Simulation summary

Within r2SCAN+rVV10, Cs2OsO3 (space group P6_3/mmc, hexagonal) is found to have a volume of the unit cell of 326.2 Å³ and a number of atoms in the cell of 12.
Ba2AgLiTe2F2 (space group P-4m2, tetragonal) was studied in r2SCAN, where its volume of the conventional unit cell equals 198.9 Å³ and its number of formula units Z equals 1.
Mg2Cd3AuCu2 (space group C222, orthorhombic) was studied in r2SCAN, where its conventional cell volume equals 276.0 Å³ and its number of atoms in the cell equals 16.
RhSbS (space group P2_13, cubic) was studied in PBEsol, where its volume of the conventional unit cell (12 atoms) equals 217.7 Å³.
Within PBEsol, Ag2Se (space group Pnma, orthorhombic) is found to have a unit cell volume (12 atoms) of 233.0 Å³ and a volume per atom of 19.42 Å³.
Within r2SCAN+rVV10, RbSbTe4 (space group P-1) is found to have a cell volume (Z = 2) of 466.0 Å³.
SnHf2SiO8 (space group C2/m, monoclinic) was studied in B3LYP, where its cell volume V equals 273.7 Å³, its number of atoms in the cell equals 24 and its volume per atom equals 11.40 Å³.
Within r2SCAN, RbNbO3 (space group Fd-3m, cubic) is found to have a cell volume V (80 atoms) of 1227 Å³ and a volume per atom of 15.34 Å³.
Within MS0, CdNi (space group R-3m) is found to have a conventional cell volume (hexagonal axes, Z = 9) of 271.0 Å³.
Within PBEsol, TaAlC2 (space group P4/mmm) is found to have a conventional cell volume of 41.44 Å³ and a number of atoms in the cell of 4.
Mg2Cd2S3Se (space group R3m) was studied in r2SCAN, where its cell volume (hexagonal axes) equals 596.3 Å³ and its number of atoms in the cell equals 24.
LaGa2Si2 (space group P-3m1, trigonal) was studied in AM05, where its unit cell volume (5 atoms) equals 105.7 Å³.